First-principles data

Al$_{2}$BiSb (P$\bar{4}$m2, #115) | rev-vdW-DF2 | unit-cell volume 127.5 Å³ | number of atoms in the cell 4
AgHgO$_{4}$V (Pc, #7) | r2SCAN | unit-cell volume (14 atoms) 245.1 Å³
IrSc$_{2}$ (I4/mcm, #140) | PBEsol | unit-cell volume 234.9 Å³ | number of formula units Z 4
Pt$_{5}$Ru (P4/mmm, #123) | r²SCAN+SOC | unit-cell volume 89.90 Å³ | number of atoms in the cell 6
ZnSnSeTe (P-6m2) | rev-vdW-DF2 | unit-cell volume (8 atoms) 279.2 Å³ | volume per atom 34.90 Å³
AgFNa$_{2}$Po (P4/mmm, #123) | PBEsol | unit-cell volume (Z = 1) 102.6 Å³ | volume per atom 20.52 Å³
TaW$_{4}$ (I4/mmm, #139) | r2SCAN | unit-cell volume (10 atoms) 162.7 Å³ | volume per atom 16.27 Å³
Cu3PtZn (C2/c) | r2SCAN | unit-cell volume (20 atoms) 254.0 Å³
ordered Zr$_{0.25}$Hf$_{0.75}$O$_{2}$ (P2/m, #10) | r2SCAN | unit-cell volume 151.7 Å³ | number of atoms in the cell 12
Zr2NbAl (P4/mmm) | r2SCAN | unit-cell volume (4 atoms) 79.80 Å³ | volume per atom 19.95 Å³
KSr(OH)Se·4H$_{2}$O (P4mm, #99) | r²SCAN+rVV10 | unit-cell volume 175.9 Å³ | number of formula units Z 1 | volume per atom 10.35 Å³
AlO$_{4}$V (Fd$\bar{3}$m, #227) | PBEsol+U | unit-cell volume (Z = 8) 527.2 Å³
rock salt BaSe (Fm$\bar{3}$m, #225) | r2SCAN | unit-cell volume 293.7 Å³ | number of formula units Z 4
ordered Hg$_{0.25}$Zn$_{0.75}$S (Cm, #8) | HSE06 | unit-cell volume 342.0 Å³ | number of atoms in the cell 16 | volume per atom 21.37 Å³
Ga$_{3}$Si$_{5}$Zr$_{4}$ (Cm, #8) | r2SCAN | unit-cell volume (24 atoms) 415.9 Å³
HfMoN$_{2}$ (P$\bar{3}$m1, #164) | SevenNet-l3i5 (machine-learned potential) | unit-cell volume 44.97 Å³ | number of atoms in the cell 4
orthorhombic lithium cobalt vanadate (LiCoVO₄) (Imma, No. 74) | r²SCAN+U+rVV10 | unit-cell volume 278.3 Å³ | number of formula units Z 4 | volume per atom 9.940 Å³
Ni$_{3}$PtSi$_{4}$ (P2$_{1}$/m, #11) | SevenNet-0 (machine-learned potential) | unit-cell volume (16 atoms) 207.7 Å³
CeAm2TaO6 (P21/c) | r²SCAN+U | unit-cell volume 294.8 Å³ | number of formula units Z 2
InS (P6$_{3}$/mmc, #194) | PET-OMAD-S+D3(BJ) (machine-learned potential) | unit-cell volume 197.6 Å³ | number of formula units Z 4
AlCoCu (F$\bar{4}$3m, #216) | PBE | unit-cell volume (12 atoms) 171.4 Å³
CN$_{2}$Ti$_{3}$ (P$\bar{3}$m1, #164) | MACE-MPA-0 (machine-learned potential) | unit-cell volume (12 atoms) 116.9 Å³
Tm3Al5O12 (Ia-3d) | HSE06+D3 | unit-cell volume (160 atoms) 1646 Å³
S$_{3}$TaTl (Pnma, #62) | PBE | unit-cell volume 488.8 Å³ | number of atoms in the cell 20